Simulation summary

* ordered W$_{0.5}$Mo$_{0.5}$S$_2$ in P$\bar{3}$m1: r2SCAN + SOC (remark: The undoped crystal's own electrons and holes change the coefficient by 10 μV/K or more up to 10¹⁸ per cm³ at 900 K, and the second set's often at heavier doping and lower temperature too. Those values hang on the gap, and on giving electrons and holes the same relaxation time. r2SCAN usually makes a gap too narrow. HSE06 gives these bands a gap of 1.33 eV) intrinsic electrical conductivity in the a direction divided by the relaxation time at 600 K 0.00095 ×10¹⁸ per Ω m s, intrinsic electrical conductivity in the a direction divided by the relaxation time at 900 K 0.035 ×10¹⁸ per Ω m s
* Sr$_3$Mo$_2$N$_6$ in Imm2: r2SCAN + SOC (remark: The undoped crystal's own electrons and holes change the coefficient by 10 μV/K or more up to 10¹⁸ per cm³ at 900 K, and the second set's often at heavier doping and lower temperature too. Those values hang on the gap, and on giving electrons and holes the same relaxation time. r2SCAN usually makes a gap too narrow. HSE06 gives these bands a gap of 2.00 eV) intrinsic electrical conductivity in the a direction divided by the relaxation time at 900 K 0.0050 ×10¹⁸ per Ω m s, intrinsic b-axis conductivity normalised by the relaxation time τ at 900 K 7.1e-05 ×10¹⁸ per Ω m s, intrinsic σ/τ along c at 900 K 0.0016 ×10¹⁸ per Ω m s